Simulation summary

We ran r²SCAN on monoclinic Mn$_2$Ni$_3$Pt$_2$ (space group C2/m, monoclinic) and found that its electric field gradient V$_{zz}$ at Mn is -1.53 ×10²¹ V/m², its η of the EFG at Mn is 0.49, its magnitude of the Mn quadrupole coupling constant is 12.2 MHz and its highest nuclear quadrupole resonance frequency of manganese is 3.52 MHz. When monoclinic Y$_4$GaSn (space group C2/c, monoclinic) is calculated with r²SCAN, the net spin moment is 0.31 Bohr magnetons per atom. When SrCaNb2N2O4 (space group I4mm) is calculated with MS1, the atomic volume is 14.2 A^3/atom. When rhombohedral Sr$_3$LaRh$_8$ (space group R3m, rhombohedral) is calculated with r²SCAN, the bulk modulus B is 125 GPa. We ran r2SCAN+rVV10 on the tetragonal AgHg$_2$AlSe$_4$(001) surface (space group I-42m, tetragonal) and found that its valence band maximum below the vacuum level is 5.61 eV. We ran r2SCAN+rVV10 with HSE06 band edges on Pm-3m SrTiO3(110) on P-62m CaP(10-10) and found that its VBO (SrTiO$_3$ − CaP) is -2.40 eV and its CBO (SrTiO$_3$ − CaP) is -0.10 eV. When a neutral In vacancy in ZrAg2In (space group Fm-3m) (32-atom cell, from the pure elements) is calculated with GGA-PBEsol (remark: doubtful), the formation energy E$_f$ is 1.80 eV. When Li4Sm3DyTe8 (space group R-3m) is calculated with r2SCAN+rVV10 shifted to the HSE06 gap, the long-wavelength limit of the optical refractive index n$_∞$ is 2.80, the ε$_∞$ is 7.85, the index of refraction at 589 nm is 3.26, the optical anisotropy Δn in the long-wavelength limit is 0.130, the birefringence (λ = 589 nm) is 0.268 and the direct absorption edge (α = 1 μm⁻¹) is 2.64 eV. When hexagonal TmPdSn (space group P-62m, hexagonal) is calculated with r²SCAN, the TCR at 300 K is 0.34 % per K, the specific electrical resistance at 77 K is 7.8 micro-ohm cm, the resistivity of a 8 nm nanowire along the most favorable of the three axes at 300 K is 33 micro-ohm cm, the current-weighted MFP at 300 K is 7.3 nm, the Drude momentum relaxation time at 300 K is 12 fs and the carrier thermal conductivity at 300 K according to the Wiedemann–Franz law is 19 W/mK. When Cs2SrZn2Se4 (space group C2/m) is calculated with r2SCAN+rVV10 shifted to the HSE06 gap, the long-wavelength limit of the optical refractive index n$_∞$ is 2.19, the ε$_∞$ is 4.78, the index of refraction at 589 nm is 2.30, the optical anisotropy Δn in the long-wavelength limit is 0.061, the birefringence (λ = 589 nm) is 0.068 and the Abbe number (ν$_d$) is 14. When monolayer PdSe$_2$ stacked on monolayer WS$_2$ is calculated with r2SCAN+rVV10, the E$_b$ is 15.7 meV/Å², the vertical distance between the layers is 3.29 angstrom and the interfacial dipole shift is -0.0231 eV. We ran r²SCAN on trigonal Zn$_7$Ga$_2$ (space group P-31m, trigonal) and found that its Drude plasma frequency is 9.60 eV, its root-mean-square Fermi velocity is 14.1 ×10⁵ m/s, its λ × ρ$_0$ is 7.91 ×10⁻¹⁶ Ω m², its smallest principal plasma frequency is 8.45 eV, its max. plasma freq. is 10.13 eV and its ρλ product along the best axis is 7.36 ×10⁻¹⁶ Ω m². When the NiAs-type AuSn(10-11) surface (outermost layer half a plane of Au, subsurface Sn) is calculated with r²SCAN, the γ$_{surf}$ is 0.65 J/m². When interstitial Ta in M-type LuTaO$_4$ (in the growth that favours it most) is calculated with r2SCAN with HSE06 band edges, the formation energy E$_f$ of the defect with charge +5 for a Fermi level at the top of the valence band is -12.69 eV, the formation energy E$_f$ of the defect with charge +4 for a Fermi level at the top of the valence band is -9.24 eV, the formation energy E$_f$ of the defect with charge +3 for a Fermi level at the top of the valence band is -6.32 eV, the formation energy E$_f$ of the defect with charge +2 for a Fermi level at the top of the valence band is -2.79 eV and the formation energy E$_f$ of the defect with charge 0 for a Fermi level at the top of the valence band is 5.11 eV. We ran r2SCAN+rVV10 on monoclinic K$_2$NdTmS$_4$ (space group P2/m, monoclinic) and found that its hole eff. mass (a direction) is 0.63 m₀, its hole effective mass along b is 0.64 m₀ and its effective hole mass along the ab-plane normal is 3.4 m₀. We ran rev-vdW-DF2 on rhombohedral FeCl$_2$F$_6$ (space group R-3, rhombohedral) and found that its formation energy is -1.32 eV per atom. When a neutral W-site vacancy (next to 8 W) in cubic VW$_3$ (space group Fm-3m, cubic) (32-atom cell) is calculated with OFR2, the D(E) averaged from about 0.4 eV below to about 0.4 eV above E$_F$ is 0.591 states/eV per atom. We ran r2SCAN+U on orthorhombic Mg$_3$NiO$_4$ (space group Cmmm, orthorhombic) (at 300 K) and found that its frequency below which phonons contribute 50% of κ$_L$ is 98 cm-1 and its frequency below which phonons contribute 90% of κ$_L$ is 346 cm-1. We ran r²SCAN on the tetragonal Sc$_2$AuGa$_2$(100) surface (space group P4/mbm, tetragonal) (outermost layer Sc, subsurface Ga) and found that its γ$_{surf}$ is 1.56 J/m². When trigonal AlB$_3$P$_2$As$_2$ (space group P3m1, trigonal) (-1% biaxial strain in the (0001) plane) is calculated with PET-OMat-S (machine-learned potential), the lowest optical-branch frequency at the BZ center (negative for an imaginary mode) is 76.97 cm-1. When C14H12BF2NO2 (space group Cc) is calculated with r2SCAN+rVV10, the energy above hull (E$_{hull}$) is 203 meV per atom, the cohesive energy of the solid is 5.24 eV per atom and the theoretical density is 1.52 g/cm3. When the (10-10) surface of NaLiNb2Se4 (space group P-3m1) (6.1 Å film) is calculated with SOGGA, the vacuum work function is 4.36 eV. We ran r²SCAN on orthorhombic Sr$_4$Ca$_3$ (space group Immm, orthorhombic) and found that its Drude plasma frequency is 1.73 eV, its root-mean-square Fermi velocity is 3.55 ×10⁵ m/s, its λ × ρ$_0$ is 69.7 ×10⁻¹⁶ Ω m², its smallest principal plasma frequency is 1.66 eV, its max. plasma freq. is 1.76 eV and its ρλ product along the best axis is 60.7 ×10⁻¹⁶ Ω m². We ran r2SCAN+rVV10 on cubic CsCl (110) covered by cubic Nb$_3$Ge (110) (remark: this method failed a lab check: work of separation) and found that its ideal work of separation (W$_{sep}$) is 0.838 J/m².